BaCdOTe (space group P6_3mc, hexagonal); r²SCAN; total magnetic moment per atom: 0.00 μ_B/atom
CaZnOS (space group P63mc); r²SCAN; total magnetic moment per atom: 0.00 μ_B/atom
Ti5Co4Cu (space group P4/mmm); r²SCAN; total magnetic moment per atom: 0.26 μ_B/atom
Ti5Co4Al (space group P4/mmm, tetragonal), -3% equibiaxial strain in (110); AM05 (remark: doubtful); total magnetic moment per atom: 0.16 μ_B/atom
Fe2Co5Ge (space group Pbam, orthorhombic); r²SCAN; total magnetic moment per atom: 1.72 μ_B/atom
CsKMoOF5 (space group Imm2, orthorhombic), -1% equibiaxial strain in (010); HSE06; total magnetic moment per atom: 0.11 μ_B/atom
TaRuCoAl (space group F-43m, cubic); SOGGA; total magnetic moment per atom: 0.24 μ_B/atom
Rb4IrO4 (space group C2/m, monoclinic); PBEsol; total magnetic moment per atom: 0.33 μ_B/atom